Computed values

TiTaSi4 in F222 by DFT-LDA → cell volume 331.8 Å³, number of atoms in the cell 24
orthorhombic BaMg2O3 in Immm, No. 71 by rigid-ion Morse (force field) → unit-cell volume 160.0 Å³, number of formula units Z 2
orthorhombic Sc3Mg4Al in Immm, No. 71 by r2SCAN meta-GGA → unit cell volume (16 atoms) 351.5 Å³
trigonal CaCdAlSiAs in P3m1, No. 156 by r2SCAN meta-GGA → volume of the unit cell (5 atoms) 113.3 Å³
CdZnTe2 in P3m1 by bond-order (force field) → unit cell volume 122.8 Å³, number of formula units Z 1
cubic Sc6B2InSn in Fm-3m, No. 225 by PET-OMAD-S (machine-learned potential) → cell volume V (Z = 4) 786.5 Å³
trigonal Li2HfP2 in P-3m1, No. 164 by BEEF-vdW → volume of the conventional unit cell 83.19 Å³, number of atoms in the cell 5, volume per atom 16.64 Å³
tetragonal PbO2 in I4_1/amd, No. 141 by HSE06 hybrid DFT → cell volume 188.5 Å³, number of formula units Z 4
orthorhombic MoOS in Cmmm, No. 65 by MACE-MPA-0 (machine-learned potential) (remark: doubtful: it relaxed to a cell whose proportions differ from the given one's by over 8%) → unit cell volume (12 atoms) 198.3 Å³
cubic Ca3CTe in Pm-3m, No. 221 by TPSS → unit cell volume (5 atoms) 127.3 Å³
AsSbSTe2 in Cm by PET-OMat-S (machine-learned potential) (remark: doubtful: it relaxed to a cell whose proportions differ from the given one's by over 8%) → unit cell volume (Z = 4) 599.0 Å³
AuGaSe2 in I-42d by r²SCAN+rVV10 → cell volume 386.7 Å³, number of formula units Z 4, volume per atom 24.17 Å³
monoclinic Ga8Te2Se3S3 in Cm, No. 8 by rev-vdW-DF2 → conventional cell volume 809.3 Å³, number of atoms in the cell 32
double perovskite MgLa2GeO6 by HSE06 hybrid DFT → unit cell volume (hexagonal axes, Z = 3) 349.9 Å³
orthorhombic SiGe in Amm2, No. 38 by PET-MAD-S 1.6 (machine-learned potential) → unit cell volume 342.4 Å³, number of atoms in the cell 16, volume per atom 21.40 Å³
beta-Ge3N4 in P6_3/m, No. 176 by r2SCAN meta-GGA → unit cell volume (14 atoms) 172.6 Å³